Calculated properties

- ScCo<sub>6</sub>Si<sub>4</sub> in P-6m2: r²SCAN n(Sc 3d) per atom summed over filled states 1.9, DOS-weighted average of E − E<sub>F</sub> over occupied Sc 3d states -2.42 eV, n(Co 3d) per atom summed over filled states 8.0, DOS-weighted average of E − E<sub>F</sub> over occupied Co 3d states -1.96 eV, n(Si 3p) per atom summed over filled states 3.0, DOS-weighted average of E − E<sub>F</sub> over occupied Si 3p states -4.26 eV
- CdC<sub>2</sub>H<sub>3</sub>PO<sub>3</sub>·H<sub>2</sub>O in Pmn2<sub>1</sub>: r²SCAN and r²SCAN+rVV10 refractive index for light polarized along the a axis 1.615, n<sub>b</sub> 1.689, refractive index for light polarized along the c axis 1.717
- Cr(SeO<sub>3</sub>)<sub>2</sub> in P2<sub>1</sub>/c: r²SCAN+U shifted to the HSE06 gap refractive index in the long-wavelength limit 2.14, electronic dielectric constant 4.56, RI at 589 nm 2.65, birefringence in the long-wavelength limit 0.107, birefringence value (Δn) at λ = 589 nm 0.447, lowest photon energy with direct absorption coefficient α<sub>dir</sub> ≥ 1 μm⁻¹ 2.02 eV
- C<sub>10</sub>H<sub>6</sub>Tl<sub>2</sub>F<sub>4</sub>N<sub>4</sub> in C2/m, 1 GPa: rVV10 cell volume per atom 11.7 Å³/atom